[GGA-PBE] TiTaSi2 [Immm]: unit cell volume (8 atoms) = 122.3 Å³
[HSE] Li2AuF5 [I4/mcm]: unit cell volume = 484.5 Å³, number of formula units Z = 4
[GGA-PBEsol] V2RuNiSi2 [R3m]: unit cell volume (hexagonal axes, 18 atoms) = 261.2 Å³
[GGA-PBEsol] MgMnNi2N [P4/mmm]: unit cell volume = 54.48 Å³, number of formula units Z = 1
[r²SCAN] Hf3AsN3 [P42/mnm]: unit cell volume = 422.8 Å³, number of atoms in the cell = 28
[r²SCAN] C-type dysprosium sesquioxide: unit cell volume = 1190 Å³, number of formula units Z = 16
[r²SCAN] ScCu2Al3 [P6/mmm]: unit cell volume = 93.42 Å³, number of atoms in the cell = 6
[MACE-MPA-0 (machine-learned potential)] Ba2ZrHfO6 [P4/mmm]: unit cell volume = 151.5 Å³, number of formula units Z = 1
[MACE-MPA-0 (machine-learned potential)] GeSi4 [I41/amd]: unit cell volume = 418.7 Å³, number of formula units Z = 4
[r²SCAN] Zr5Pb3Sb [P63/mcm]: unit cell volume = 416.2 Å³, number of atoms in the cell = 18, volume per atom = 23.12 Å³
[GGA-PBE] h-scandium(III) nitride: unit cell volume = 54.34 Å³, number of formula units Z = 2, volume per atom = 13.59 Å³
[PET-OMat-S (machine-learned potential)] Sn2Ge2Te3Se [Cm]: unit cell volume = 485.9 Å³, number of formula units Z = 2